First-principles data

PET-MAD, anharmonic (SCPH), on a structure that the potential relaxed and DFT didn't predicts that Na2Sb(AsF6)F6 (space group P312) (temperature: 300) has a minimum static SCPH frequency in the supercell at room temperature with a machine-learning interatomic potential of 30 cm^-1, a SCPH static frequency of the lowest cell-doubling phonon at room temperature with an MLIP of 30 cm^-1, a static frequency of the lowest Γ-point optical phonon, if polar, at room temperature from SCPH with a machine-learned potential of 45 cm^-1, a degree of anharmonicity at room temperature with zero-point vibrations included (SCPH, ML potential) of 0.26, a MLIP-based SCPH lattice vibrational free energy at room temperature of 18.4 meV/atom and a dynamical stabilization temperature (SCPH, machine-learned potential) of 0.0 K.